First-principles data

At the r²SCAN level, orthorhombic La<sub>3</sub>AgZn in Cmcm, no. 63 shows a 3d orbital population per Zn atom (occupied states) of 9.9 and an E<sub>F</sub>-referenced center of mass of the occupied Zn 3d partial DOS of -7.15 eV.
According to r2SCAN+U, monoclinic Rb<sub>5</sub>Ce<sub>2</sub>Cl<sub>12</sub> in C2/m, no. 12 has a 4p orbital population per Rb atom (occupied states) of 6.0, an E<sub>F</sub>-referenced center of mass of the occupied Rb 4p partial DOS of -9.73 eV, a 5d orbital population per Ce atom (occupied states) of 1.8, a 4f orbital population per Ce atom (occupied states) of 1.0, an E<sub>F</sub>-referenced center of mass of the occupied Ce 4f partial DOS of -0.80 eV and a 3p orbital population per Cl atom (occupied states) of 5.5.
According to r²SCAN, YZr5 in P-62m has a 4d orbital population per Y atom (occupied states) of 2.2, an E<sub>F</sub>-referenced center of mass of the occupied Y 4d partial DOS of -1.43 eV, a 4d orbital population per Zr atom (occupied states) of 3.1 and an E<sub>F</sub>-referenced center of mass of the occupied Zr 4d partial DOS of -1.32 eV.
According to r²SCAN, trigonal Sc<sub>3</sub>CoIr<sub>2</sub> in P-3m1, no. 164 has a 3d orbital population per Sc atom (occupied states) of 1.9, an E<sub>F</sub>-referenced center of mass of the occupied Sc 3d partial DOS of -2.45 eV, a 3d orbital population per Co atom (occupied states) of 7.9, an E<sub>F</sub>-referenced center of mass of the occupied Co 3d partial DOS of -1.80 eV, a 5d orbital population per Ir atom (occupied states) of 8.1 and an E<sub>F</sub>-referenced center of mass of the occupied Ir 5d partial DOS of -2.90 eV.
According to r2SCAN+rVV10, monoclinic Ba<sub>2</sub>IrS in P2<sub>1</sub>/m, no. 11 has a 5p orbital population per Ba atom (occupied states) of 6.0, an E<sub>F</sub>-referenced center of mass of the occupied Ba 5p partial DOS of -13.83 eV, a 5d orbital population per Ir atom (occupied states) of 8.3, an E<sub>F</sub>-referenced center of mass of the occupied Ir 5d partial DOS of -2.43 eV, a 3p orbital population per S atom (occupied states) of 5.4 and an E<sub>F</sub>-referenced center of mass of the occupied S 3p partial DOS of -3.16 eV.
According to r2SCAN+rVV10, triclinic Rb<sub>2</sub>GeSe<sub>3</sub> in P-1, no. 2 has a 4p orbital population per Rb atom (occupied states) of 6.0, a VBM-referenced center of mass of the occupied Rb 4p partial DOS of -10.22 eV, a 4s orbital population per Ge atom (occupied states) of 1.3, a VBM-referenced center of mass of the occupied Ge 4s partial DOS of -9.10 eV, a 4p orbital population per Ge atom (occupied states) of 2.3 and a 4p orbital population per Se atom (occupied states) of 4.8.
At the r²SCAN level, monoclinic NaPb<sub>2</sub>IO<sub>6</sub> in P2<sub>1</sub>/c, no. 14 shows a 6s orbital population per Pb atom (occupied states) of 1.9, a VBM-referenced center of mass of the occupied Pb 6s partial DOS of -5.41 eV, a 6p orbital population per Pb atom (occupied states) of 0.9, a VBM-referenced center of mass of the occupied Pb 6p partial DOS of -2.97 eV, a 5p orbital population per I atom (occupied states) of 1.4 and a VBM-referenced center of mass of the occupied I 5p partial DOS of -6.02 eV.
At the r²SCAN level, orthorhombic Sr<sub>2</sub>Au<sub>3</sub>Ge<sub>5</sub> in Ibam, no. 72 shows a 5d orbital population per Au atom (occupied states) of 9.6, an E<sub>F</sub>-referenced center of mass of the occupied Au 5d partial DOS of -5.26 eV, a 4s orbital population per Ge atom (occupied states) of 1.6, an E<sub>F</sub>-referenced center of mass of the occupied Ge 4s partial DOS of -8.52 eV, a 4p orbital population per Ge atom (occupied states) of 3.0 and an E<sub>F</sub>-referenced center of mass of the occupied Ge 4p partial DOS of -3.47 eV.
At the r²SCAN level, monoclinic KTlGeO<sub>4</sub> in P2<sub>1</sub>/m, no. 11 shows a 4s orbital population per Ge atom (occupied states) of 0.6, a VBM-referenced center of mass of the occupied Ge 4s partial DOS of -6.15 eV, a 4p orbital population per Ge atom (occupied states) of 1.0, a VBM-referenced center of mass of the occupied Ge 4p partial DOS of -3.36 eV, a 2p orbital population per O atom (occupied states) of 5.0 and a VBM-referenced center of mass of the occupied O 2p partial DOS of -1.86 eV.
According to r²SCAN, monoclinic silicon(IV) oxide in P2<sub>1</sub>/c, no. 14 has a 3p orbital population per Si atom (occupied states) of 0.9, a VBM-referenced center of mass of the occupied Si 3p partial DOS of -4.49 eV, a 2p orbital population per O atom (occupied states) of 5.2 and a VBM-referenced center of mass of the occupied O 2p partial DOS of -2.61 eV.
According to r²SCAN, Rb2Zn3AcF12 in R-3m has a 4p orbital population per Rb atom (occupied states) of 6.0, an E<sub>F</sub>-referenced center of mass of the occupied Rb 4p partial DOS of -7.67 eV, a 3d orbital population per Zn atom (occupied states) of 9.8, an E<sub>F</sub>-referenced center of mass of the occupied Zn 3d partial DOS of -3.72 eV, a 6d orbital population per Ac atom (occupied states) of 0.8 and an E<sub>F</sub>-referenced center of mass of the occupied Ac 6d partial DOS of -2.93 eV.
At the r2SCAN+rVV10 level, rhombohedral Tl<sub>3</sub>Pu<sub>3</sub>HfS<sub>8</sub> in R-3m, no. 166 shows a 5d orbital population per Hf atom (occupied states) of 2.5, a 3p orbital population per S atom (occupied states) of 4.5 and a VBM-referenced center of mass of the occupied S 3p partial DOS of -3.07 eV.